According to r²SCAN+rVV10, a-In0.76Ga0.18Zn0.06O1.47 (remark: a learned potential made the glass) has a density of 6.538 g/cm³, a Young's modulus of 104.757 GPa, a mean coordination of the cations of 5.273, a mean bond length of 2.105 Å and a formation energy of -1.811 eV/atom.
According to r2SCAN, hexagonal La3ScAlS7 (P6_3) has a density of 4.18 g/cm³, an energy above competing phases of 37 meV/atom, a cohesive energy of 5.54 eV/atom and a states at Fermi level of 0.33 per eV per atom.
At the r2SCAN level, tetragonal BeZnSnPbBi4 (I-4) shows a density of 7.686 g/cm³, a mean distance to the nearest neighbour of 2.670 Å, a lattice constant a of 6.414 Å, a lattice constant c of 12.98 Å and a mean distance from the Bi site to its 4 nearest neighbours of 2.801 Å.
At the r2SCAN level, tetragonal Pr7Co6Al7 (P4/mbm) shows a density of 6.20 g/cm³.
According to r2SCAN, monoclinic Sr3SnNb8O24 (C2) has a density of 5.38 g/cm³, an energy above competing phases of 47 meV/atom and a cohesive energy of 6.51 eV/atom.
According to r2SCAN, orthorhombic W4B (Cmcm) has a density of 17.80 g/cm³, an energy above competing phases of 138 meV/atom, a cohesive energy of 7.63 eV/atom and a states at Fermi level of 0.51 per eV per atom.
At the r²SCAN+rVV10 level, rhombohedral Sn5Te6 (R-3m) shows a density of 6.45 g/cm³, an energy above competing phases of -2 meV/atom, a cohesive energy of 3.21 eV/atom and a states at Fermi level of 0.42 per eV per atom.
At the r2SCAN level, Cm6NiSi2 (P-62m) shows a density of 11.72 g/cm³, an energy above competing phases of 60 meV/atom, a cohesive energy of 4.48 eV/atom and a states at Fermi level of 0.88 per eV per atom.